Computed values

compound, symmetry, theory, result
TaVN2, Amm2, DFT-PBE, unit cell volume (Z = 4) 158.3 Å³
BaIrSb, P213, r2SCAN+rVV10, unit cell volume (Z = 4) 346.4 Å³
HgZnPb2Bi4, I-4, vdW-DF3-opt2, unit cell volume 609.4 Å³; number of formula units Z 2
BiBeCl5, C2/c, r2SCAN+rVV10, unit cell volume 1472 Å³; number of atoms in the cell 56
Sr2Bi, I-42d, DFT-r2SCAN, unit cell volume 1032 Å³; number of atoms in the cell 24
KMnF2Cl2, P4/mmm, PET-OMat-S (machine-learned potential), unit cell volume 127.7 Å³; number of formula units Z 1
ScTiN, P-6m2, DFT-PBEsol, unit cell volume 81.26 Å³; number of formula units Z 2; volume per atom 13.54 Å³
MgCdSSe, R3m, DFT-HSE06, unit cell volume (hexagonal axes) 619.7 Å³; number of atoms in the cell 24
Y6Fe2Bi, Immm, DFT-r2SCAN, unit cell volume (Z = 4) 974.2 Å³; volume per atom 27.06 Å³
Nb4Co3, P6/mmm, DFT-HSE06, unit cell volume 99.48 Å³; number of formula units Z 1
Sr2Rh12Sn7, P-6, DFT-r2SCAN, unit cell volume 389.8 Å³; number of formula units Z 1
Cs3Tl7Bi4, Immm, r2SCAN+rVV10, unit cell volume (Z = 2) 1027 Å³; volume per atom 36.67 Å³